DFT results

Within HSE06+D3(BJ), C14H16Cu2N8S4 (P-1, No. 2) is found to have a unit cell volume of 475.3 Å³ and a number of formula units Z of 1.
wurtzite cadmium telluride (P6_3mc, No. 186) was studied in RPBE, where its volume of the unit cell (4 atoms) equals 150.2 Å³.
Within MACE-MPA-0 (machine-learned potential), TaNbSe5 (P2/m, No. 10) is found to have a unit cell volume (Z = 2) of 413.1 Å³ and a volume per atom of 29.51 Å³.
Within r²SCAN, RbLiO (Pnma, No. 62) is found to have a unit cell volume (Z = 4) of 202.3 Å³.
Within rev-vdW-DF2, HgSnNP (P-6m2) is found to have a unit cell volume of 84.71 Å³ and a number of atoms in the cell of 4.
TiWCN (R3m, No. 160) was studied in RPBE, where its unit cell volume (hexagonal axes, 12 atoms) equals 123.8 Å³.
Fr2Mn2BrCl5 (Amm2) was studied in r2SCAN+rVV10 (remark: not the ground state), where its unit cell volume (20 atoms) equals 586.8 Å³.
Within r2SCAN+U+rVV10, potassium manganate(VII) (Pnma, No. 62) is found to have a unit-cell volume of 359.5 Å³, a number of atoms in the cell of 24 and a volume per atom of 14.98 Å³.
ThHfO4 (P2_1/c, No. 14) was studied in HSE06, where its unit-cell volume equals 324.2 Å³ and its number of atoms in the cell equals 24.
CoRu3Ni2Si3 (I-4m2, No. 119) was studied in PET-OMat-S (machine-learned potential), where its unit-cell volume (Z = 2) equals 251.3 Å³.
Within r²SCAN, K2RuO4 (P-3m1) is found to have a conventional cell volume of 257.3 Å³ and a number of formula units Z of 2.
CaB4 (P4/mbm) was studied in r²SCAN, where its cell volume V (20 atoms) equals 208.8 Å³.
Within r²SCAN, Ba2CeWO6 (Fm-3m, No. 225) is found to have a unit cell volume (40 atoms) of 626.0 Å³.
Cu2In2TeS3 (C2, No. 5) was studied in HSE06, where its volume of the unit cell equals 377.1 Å³, its number of formula units Z equals 2 and its volume per atom equals 23.57 Å³.
Co3PdCu2 (P3m1, No. 156) was studied in PBE, where its unit cell volume equals 72.95 Å³, its number of formula units Z equals 1 and its volume per atom equals 12.16 Å³.
Sc4B3Bi (P3) was studied in r²SCAN, where its conventional cell volume equals 1337 Å³, its number of formula units Z equals 10 and its volume per atom equals 16.71 Å³.
Within SCAN+rVV10, double perovskite Ba2LuSbO6 is found to have a unit cell volume of 579.2 Å³, a number of atoms in the cell of 40 and a volume per atom of 14.48 Å³.
Ge3Ir2Te3 (R-3, No. 148) was studied in r2SCAN+rVV10, where its volume of the conventional unit cell (hexagonal axes) equals 2174 Å³, its number of atoms in the cell equals 96 and its volume per atom equals 22.65 Å³.
CuPaN2 (R-3m, No. 166) was studied in r2SCAN+rVV10, where its conventional cell volume (hexagonal axes) equals 189.6 Å³ and its number of formula units Z equals 3.
ZnCdSe2 (P4/mmm) was studied in WC, where its conventional cell volume equals 83.74 Å³ and its number of formula units Z equals 1.
trilithium phosphate (I-42m, No. 121) was studied in LDA, where its cell volume equals 147.5 Å³ and its number of formula units Z equals 2.
PtAl4Ge (P4/mmm, No. 123) was studied in r²SCAN, where its cell volume V (Z = 1) equals 106.7 Å³.
Within r²SCAN, Be3ScN3 (P6_3/mmc, No. 194) is found to have a volume of the conventional unit cell (Z = 2) of 113.7 Å³.
Cd3ZnSe4 (I-42m, No. 121) was studied in HSE06, where its conventional cell volume equals 438.5 Å³, its number of formula units Z equals 2 and its volume per atom equals 27.41 Å³.